Calculated properties

Task: estimate the r2SCAN+rVV10 result for Ba2AgAuP2 [P-6m2].
Answer: barium 5d density of states at the Fermi energy per eV per barium atom 0.013, silver 4d density of states at the Fermi energy per eV per silver atom 0.005, gold 5d density of states at the Fermi energy per eV per gold atom 0.010 and phosphorus 3p density of states at the Fermi energy per eV per phosphorus atom 0.025

Task: estimate the r2SCAN meta-GGA result for the La-Rh-Sn compound La$_2$Rh$_4$Sn$_3$ [Cmce].
Answer: lanthanum 5d density of states at the Fermi energy per eV per lanthanum atom 0.52, lanthanum 4f density of states at the Fermi energy per eV per lanthanum atom 0.080, rhodium 4d density of states at the Fermi energy per eV per rhodium atom 0.49, tin 5s density of states at the Fermi energy per eV per tin atom 0.043 and tin 5p density of states at the Fermi energy per eV per tin atom 0.43